InTaF6 [R-3] | r2SCAN+U | unit cell volume (hexagonal axes, 24 atoms) 457.0 Å³
Li2BiSbS4 [Pmma] | DFT (PBE) | unit cell volume (16 atoms) 336.9 Å³
RbBiGeS4 [P2_1/c] | HSEsol | unit cell volume 758.5 Å³ | number of atoms in the cell 28
Cu2ZnO4 [I4_1/amd] | DFT-LDA | unit cell volume 291.1 Å³ | number of atoms in the cell 28
AlGa5P2As4 [P1] | DFT (PBEsol) | unit cell volume 261.8 Å³ | number of atoms in the cell 12
In2TeS [Pmn21] | PET-MAD-S 1.6+D3(BJ) (machine-learned potential) | unit cell volume 225.4 Å³ | number of formula units Z 2
Ta5MoCN5 [P3m1] | hybrid DFT (HSE06) | unit cell volume (Z = 1) 127.9 Å³
anti-Ruddlesden-Popper Ca4Sb2O | DFT (r2SCAN) | unit cell volume 359.9 Å³ | number of atoms in the cell 14 | volume per atom 25.71 Å³
TaNbMo [Fmm2] | DFT (r2SCAN) | unit cell volume (12 atoms) 205.8 Å³ | volume per atom 17.15 Å³
CdAuF5 [P-1] | SevenNet-0 (machine-learned potential) | unit cell volume (Z = 1) 123.4 Å³ | volume per atom 17.63 Å³
CuNi2Co3 [P4/mmm] | DFT (PBEsol) | unit cell volume (Z = 1) 63.41 Å³ | volume per atom 10.57 Å³
HfTaPb [P4/nmm] | DFT (r2SCAN) | unit cell volume (Z = 2) 142.4 Å³ | volume per atom 23.73 Å³
ordered Ga0.5Al0.5As0.25Sb0.75 [Pm] | DFT (PBEsol) | unit cell volume 219.4 Å³ | number of atoms in the cell 8
Y2AgO2 [Fmmm] | DFT (r2SCAN) | unit cell volume (20 atoms) 364.0 Å³
PtAl6 [C2/m] | DFT (PBEsol) | unit cell volume 217.1 Å³ | number of atoms in the cell 14
Pd2AgHg [P4/mmm] | DFT (PBEsol) | unit cell volume 65.05 Å³ | number of formula units Z 1
NbRh [Pmma] | CHGNet 0.3.0 (machine-learned potential) | unit cell volume (4 atoms) 64.74 Å³
ordered Mg0.5Cd0.5Te [P4/mmm] | DFT-LDA | unit cell volume 105.4 Å³ | number of atoms in the cell 4 | volume per atom 26.35 Å³
ordered Ge0.3Si0.7 [R3m] | GFN1-xTB (tight binding) | unit cell volume (hexagonal axes, 30 atoms) 679.4 Å³
ordered Mg0.25Zn0.75Te [P3m1] | PET-OMAD-S+D3(BJ) (machine-learned potential) | unit cell volume 225.3 Å³ | number of atoms in the cell 8
PrNb3O9 [P2_1/c] | DFT (r2SCAN) | unit cell volume 677.0 Å³ | number of atoms in the cell 52
GeAs [C2/m] | HSE06+D3 | unit cell volume (Z = 12) 523.0 Å³
In3Ga2AlAs6 [P-4m2] | DFT (PBEsol) | unit cell volume (Z = 1) 304.5 Å³
Y4PtGa12 [Im-3m] | DFT (r2SCAN) | unit cell volume (Z = 2) 630.0 Å³
In2GaAl2P5 [Imm2] | DFT-LDA | unit cell volume 434.8 Å³ | number of formula units Z 2
VOF4 [P2_1/m] | r2SCAN+U+rVV10 | unit cell volume 314.6 Å³ | number of formula units Z 4
GaAsO4 [C222_1] | r2SCAN+rVV10 | unit cell volume (Z = 4) 336.7 Å³
Hg3Zn2Al [Cmmm] | DFT (r2SCAN) | unit cell volume (Z = 2) 237.7 Å³
Ag3Cu2NiIn2 [Amm2] | DFT (PBE) | unit cell volume (Z = 2) 267.5 Å³ | volume per atom 16.72 Å³
Sr2SbF [Pmmn] | DFT (r2SCAN) | unit cell volume 241.1 Å³ | number of formula units Z 2
Ti4MoNi3 [P4/mmm] | DFT (r2SCAN) | unit cell volume 111.4 Å³ | number of atoms in the cell 8 | volume per atom 13.92 Å³
Y6VO12 [R-3] | DFT (r2SCAN) | unit cell volume (hexagonal axes) 748.4 Å³ | number of atoms in the cell 57